First-principles data

According to HSE06+SOC, holes in In(TeO3)F (space group P21/c) has a thermoelectric power (TEP) at room temperature with doping of 1e+18 per cubic centimetre of 662 μV/K, a thermoelectric power (TEP) at room temperature with doping of 1e+19 per cubic centimetre of 464 μV/K, a thermoelectric power (TEP) at room temperature with doping of 1e+20 per cubic centimetre of 268 μV/K and a thermoelectric power (TEP) at room temperature with doping of 1e+21 per cubic centimetre of 100 μV/K.
According to HSE06+SOC, holes in trigonal Ba3SSe2 (space group P-3m1) has a thermoelectric power (TEP) at room temperature with doping of 1e+18 per cubic centimetre of 528 μV/K, a thermoelectric power (TEP) at room temperature with doping of 1e+19 per cubic centimetre of 334 μV/K, a thermoelectric power (TEP) at room temperature with doping of 1e+20 per cubic centimetre of 162 μV/K and a thermoelectric power (TEP) at room temperature with doping of 1e+21 per cubic centimetre of 77 μV/K.
According to HSE06+SOC, n-type carriers in triclinic NbO6SbTi (space group P-1) has a thermoelectric power (TEP) at room temperature with doping of 1e+18 per cubic centimetre of -763 μV/K, a thermoelectric power (TEP) at room temperature with doping of 1e+19 per cubic centimetre of -565 μV/K, a thermoelectric power (TEP) at room temperature with doping of 1e+20 per cubic centimetre of -367 μV/K and a thermoelectric power (TEP) at room temperature with doping of 1e+21 per cubic centimetre of -174 μV/K.
At the HSE06+SOC level, electrons in CaIn2O4 (space group Fd-3m) shows a thermoelectric power (TEP) at room temperature with doping of 1e+18 per cubic centimetre of -348 μV/K, a thermoelectric power (TEP) at room temperature with doping of 1e+19 per cubic centimetre of -163 μV/K and a thermoelectric power (TEP) at room temperature with doping of 1e+20 per cubic centimetre of -46 μV/K.
At the HSE06+SOC level, holes in orthorhombic CsCuO (space group Cmcm) shows a thermoelectric power (TEP) at room temperature with doping of 1e+18 per cubic centimetre of 580 μV/K, a thermoelectric power (TEP) at room temperature with doping of 1e+19 per cubic centimetre of 384 μV/K, a thermoelectric power (TEP) at room temperature with doping of 1e+20 per cubic centimetre of 200 μV/K and a thermoelectric power (TEP) at room temperature with doping of 1e+21 per cubic centimetre of 74 μV/K.
According to r2SCAN+SOC, n-type carriers in tetragonal BiNPr2 (space group P4/nmm) (remark: The undoped crystal's own electrons and holes change the coefficient by 10 μV/K or more up to 10²⁰ per cm³ at 300 K, up to 10²⁰ at 600 K and up to 10²¹ at 900 K, and the second set's often at heavier doping and lower temperature too. Those values, of which some even have their sign reversed, hang on the overlap, and on giving electrons and holes the same relaxation time. r2SCAN can close a real gap. In the DFT code and without spin-orbit coupling, HSE06 gives these bands no gap) has a thermoelectric power (TEP) at room temperature with doping of 1e+18 per cubic centimetre of 7 μV/K, a thermoelectric power (TEP) at room temperature with doping of 1e+19 per cubic centimetre of 7 μV/K, a thermoelectric power (TEP) at room temperature with doping of 1e+20 per cubic centimetre of 5 μV/K and a thermoelectric power (TEP) at room temperature with doping of 1e+21 per cubic centimetre of -26 μV/K.
At the HSE06+SOC level, n-type carriers in malayaite (CaO5SiSn) shows a thermoelectric power (TEP) at room temperature with doping of 1e+18 per cubic centimetre of -385 μV/K, a thermoelectric power (TEP) at room temperature with doping of 1e+19 per cubic centimetre of -196 μV/K and a thermoelectric power (TEP) at room temperature with doping of 1e+20 per cubic centimetre of -60 μV/K.
At the HSE06+SOC level, electrons in Ca3MgSe4 (space group P4/mmm) shows a thermoelectric power (TEP) at room temperature with doping of 1e+18 per cubic centimetre of -440 μV/K, a thermoelectric power (TEP) at room temperature with doping of 1e+19 per cubic centimetre of -245 μV/K, a thermoelectric power (TEP) at room temperature with doping of 1e+20 per cubic centimetre of -77 μV/K and a thermoelectric power (TEP) at room temperature with doping of 1e+21 per cubic centimetre of -32 μV/K.
According to r2SCAN+SOC, holes in L12 scandium trialuminide (remark: The undoped crystal's own electrons and holes change the coefficient by 10 μV/K or more up to 10²¹ per cm³ at 300 K, up to 10²¹ at 600 K and up to 10²¹ at 900 K, and the second set's often at heavier doping and lower temperature too. Those values hang on the overlap, and on giving electrons and holes the same relaxation time. r2SCAN can close a real gap. HSE06 gives these bands no gap) has a thermoelectric power (TEP) at room temperature with doping of 1e+18 per cubic centimetre of 1 μV/K, a thermoelectric power (TEP) at room temperature with doping of 1e+19 per cubic centimetre of 1 μV/K, a thermoelectric power (TEP) at room temperature with doping of 1e+20 per cubic centimetre of 1 μV/K and a thermoelectric power (TEP) at room temperature with doping of 1e+21 per cubic centimetre of 1 μV/K.
At the HSE06+SOC level, electrons in Bi2Ge3Te6 (space group R3m) shows a thermoelectric power (TEP) at room temperature with doping of 1e+18 per cubic centimetre of -12 μV/K, a thermoelectric power (TEP) at room temperature with doping of 1e+19 per cubic centimetre of -26 μV/K, a thermoelectric power (TEP) at room temperature with doping of 1e+20 per cubic centimetre of -95 μV/K and a thermoelectric power (TEP) at room temperature with doping of 1e+21 per cubic centimetre of -34 μV/K.
At the r2SCAN+SOC level, n-type carriers in monoclinic Cd4S6Si (space group Cc) shows a thermoelectric power (TEP) at room temperature with doping of 1e+18 per cubic centimetre of -303 μV/K, a thermoelectric power (TEP) at room temperature with doping of 1e+19 per cubic centimetre of -128 μV/K and a thermoelectric power (TEP) at room temperature with doping of 1e+20 per cubic centimetre of -35 μV/K.
At the HSE06+SOC level, n-type carriers in orthorhombic N8Si6Sr (space group Imm2) shows a thermoelectric power (TEP) at room temperature with doping of 1e+18 per cubic centimetre of -563 μV/K, a thermoelectric power (TEP) at room temperature with doping of 1e+19 per cubic centimetre of -365 μV/K, a thermoelectric power (TEP) at room temperature with doping of 1e+20 per cubic centimetre of -173 μV/K and a thermoelectric power (TEP) at room temperature with doping of 1e+21 per cubic centimetre of -41 μV/K.
At the r2SCAN+SOC level, holes in monoclinic ordered Hf0.5Ti0.5S2 (space group P2/m) (remark: The undoped crystal's own electrons and holes change the coefficient by 10 μV/K or more up to 10¹⁹ per cm³ at 600 K and up to 10¹⁹ at 900 K, and the second set's often at heavier doping and lower temperature too. Those values hang on the gap, and on giving electrons and holes the same relaxation time. r2SCAN usually makes a gap too narrow. HSE06 gives these bands a gap of 1.08 eV) shows a thermoelectric power (TEP) at room temperature with doping of 1e+18 per cubic centimetre of 581 μV/K, a thermoelectric power (TEP) at room temperature with doping of 1e+19 per cubic centimetre of 383 μV/K, a thermoelectric power (TEP) at room temperature with doping of 1e+20 per cubic centimetre of 187 μV/K and a thermoelectric power (TEP) at room temperature with doping of 1e+21 per cubic centimetre of 52 μV/K.
At the r2SCAN+SOC level, electrons in MgHfN2 (space group Pnma) shows a thermoelectric power (TEP) at room temperature with doping of 1e+18 per cubic centimetre of -492 μV/K, a thermoelectric power (TEP) at room temperature with doping of 1e+19 per cubic centimetre of -297 μV/K, a thermoelectric power (TEP) at room temperature with doping of 1e+20 per cubic centimetre of -122 μV/K and a thermoelectric power (TEP) at room temperature with doping of 1e+21 per cubic centimetre of -32 μV/K.
According to HSE06+SOC, n-type carriers in monoclinic CaGeO5Ti (space group C2/c) has a thermoelectric power (TEP) at room temperature with doping of 1e+18 per cubic centimetre of -516 μV/K, a thermoelectric power (TEP) at room temperature with doping of 1e+19 per cubic centimetre of -320 μV/K, a thermoelectric power (TEP) at room temperature with doping of 1e+20 per cubic centimetre of -147 μV/K and a thermoelectric power (TEP) at room temperature with doping of 1e+21 per cubic centimetre of -66 μV/K.
According to r2SCAN+SOC, n-type carriers in monoclinic CaTiSiO5 (calcium titanosilicate) (space group C2/c) has a thermoelectric power (TEP) at room temperature with doping of 1e+18 per cubic centimetre of -663 μV/K, a thermoelectric power (TEP) at room temperature with doping of 1e+19 per cubic centimetre of -466 μV/K, a thermoelectric power (TEP) at room temperature with doping of 1e+20 per cubic centimetre of -277 μV/K and a thermoelectric power (TEP) at room temperature with doping of 1e+21 per cubic centimetre of -130 μV/K.